First-principles data

Y5Cr2C7 (Cmmm) / r2SCAN meta-GGA / unit-cell volume (Z = 2) 395.4 Å³
CdGeTe2 (P4/mmm) / PET-OMAD-S (machine-learned potential) / unit-cell volume 104.8 Å³ / number of formula units Z 1
massicot (lead monoxide) / SCAN+rVV10 / unit-cell volume 151.7 Å³ / number of formula units Z 4 / volume per atom 18.96 Å³
α-PbO2-type germanium oxide / r2SCAN meta-GGA / unit-cell volume 109.5 Å³ / number of formula units Z 4
Mn3N (P6322) / r2SCAN meta-GGA / unit-cell volume 94.48 Å³ / number of formula units Z 2
ZrTa3Nb4 (P4/mmm) / r2SCAN meta-GGA / unit-cell volume (Z = 1) 148.4 Å³ / volume per atom 18.55 Å³
TeP2O6F2 (P-3) / r²SCAN+D3(BJ) / unit-cell volume 154.3 Å³ / number of atoms in the cell 11
Ga2PSb (P3m1) / DFT (PBEsol) / unit-cell volume 96.56 Å³ / number of formula units Z 1